According to DFT-r2SCAN, La2Pt3AgZn4 (space group P-4m2) has a cell volume V of 195.7 Å³ and a number of formula units Z of 1.